DFT results

trigonal VZr2C3 (P-3m1) by revTPSS -> cell volume V 69.20 Å³, number of formula units Z 1